Simulation summary

[r²SCAN] Ta3CrAl2C2 (#156): net magnetic moment μ = 0.29 Bohr magnetons per atom
[DD-RSH-CAM] C2H10N2O6P2Zn2 (#14), N vacancy: (1+/1−) level relative to the valence band maximum = 5.76 eV, (1+/1−) level's depth below the conduction band minimum = 4.09 eV
[r²SCAN] LaInO3 (#194) (remark: has imaginary modes): minimum phonon frequency (negative if imaginary) = -62 cm⁻¹, frequency of the highest phonon mode = 635 cm⁻¹
[r²SCAN] CuAsSe (#31): bulk modulus B = 80 GPa
[r2SCAN+U+rVV10] TlSrFe2Cl8 (#12): average Bader volume of Tl = 33.0 Å^3, average Bader volume of Sr = 19.4 Å^3, average Bader volume of Fe = 12.1 Å^3, average Bader volume of Cl = 32.9 Å^3
[rev-vdW-DF2] PtSeTe (P3m1): formation energy from the elements = -0.34 eV per atom
[r²SCAN] Ce2O(CN2)2 (#15): net magnetic moment μ = 0.22 Bohr magnetons per atom
[MVS] Cs2SrZn2S4 (#12): electron band mass = 0.49 mₑ
[r²SCAN] MgNi6P4 (#187): Ni–P nearest-neighbor distance = 2.19 Å, Mg–P nearest-neighbor distance = 2.70 Å
[RPBE] C40 TaGe2(11-21) surface: RPBE molecular adsorption energy of N2 = -0.68 eV
[r2SCAN+rVV10] C6H14N4O2 (#15): electric field gradient Vzz at O = 12.0 ×10²¹ V/m², EFG asymmetry (O) = 0.99, O NQCC (absolute value) = 7.45 MHz, highest NQR transition frequency for O = 1.97 MHz
[r²SCAN] YCo2Si2 (#139): formation energy from the elements = -0.76 eV per atom
[r²SCAN] SrIrGeSi2 (I4mm): wavelength of the reflectance dip = 440 nm, reflectance at the dip = 42 %
[r²SCAN] crystalline HfW on top of HfO2, with 7 O/nm² at the interface (remark: a learned potential made the glass): work function of the metal surface exposed by separating the interface = 4.489 eV, work of adhesion Wad for rigid separation = 3.127 J m-2
[HSE06 + SOC] hexagonal BaTiO3 (#194), electrons as charge carriers: maximum power factor per unit relaxation time (PF/τ) at 900 K = 36 ×10¹⁰ W/(m K² s)
[r2SCAN+rVV10 with HSE06 band edges] Cd2Sn2SbP3 (C2), Sn on Cd's site, in the growth that favours it most (remark: further charges may be stable): formation energy for EF in the middle of the band gap = 0.58 eV